DFT (r2SCAN) gives LuNbO3 (Pbca) a net magnetic moment per formula unit of 0.00 μB.
DFT (r2SCAN) predicts that Nb2TaC2 (R-3m, no. 166) has a net magnetic moment per formula unit of 0.00 μB.
DFT (r2SCAN) predicts that CuPdBa6 (P-31c, no. 163) has a net magnetic moment per formula unit of 0.00 μB.
r2SCAN+rVV10 predicts that NpPd2Rb2Se4 (C2/m, no. 12) has a net magnetic moment per formula unit of 0.00 μB.
DFT (PBE) gives Al6Pt7Lu4 (Im-3m, no. 229) a net magnetic moment per formula unit of 0.00 μB.
DFT-LDA gives sodium ferrate(V) (Pmn2_1, no. 31) (remark: other calculations of this phase find no net moment) a net magnetic moment per formula unit of 3.00 μB.
DFT (r2SCAN) gives Ru2Y2Si (Immm, no. 71) a net magnetic moment per formula unit of 0.00 μB.
r2SCAN+rVV10 predicts that MoV2TiO6 (R3, no. 146) (remark: doubtful; other calculations of this phase find no net moment) has a net magnetic moment per formula unit of 2.0 μB.
DFT (PBE) gives VTiS4 (P-3m1, no. 164) (remark: another spin order may be lower) a net magnetic moment per formula unit of 0.75 μB.
DFT (r2SCAN) predicts that IrFe2H (P-3m1, no. 164) has a net magnetic moment per formula unit of 0.00 μB.
DFT (PBEsol) predicts that IrRuMnGe (F-43m, no. 216) (remark: other calculations of this phase find no net moment) has a net magnetic moment per formula unit of 4.01 μB.
r2SCAN+rVV10 predicts that W3TiNaSi8N16 (P-6m2, no. 187) has a net magnetic moment per formula unit of 0.00 μB.
DFT (r2SCAN) predicts that KIBr2 (Pa-3, no. 205) has a net magnetic moment per formula unit of 0.00 μB.
r2SCAN+rVV10 predicts that CuCeBaTe3 (Cmcm, no. 63) has a net magnetic moment per formula unit of 0.00 μB.
r2SCAN+U predicts that FeMg30CaO32 (P4/mmm, no. 123) has a net magnetic moment per formula unit of 4.00 μB.
r2SCAN+rVV10 gives W2Cd2K2Te4Br3Cl3 (P-1, no. 2) a net magnetic moment per formula unit of 0.00 μB.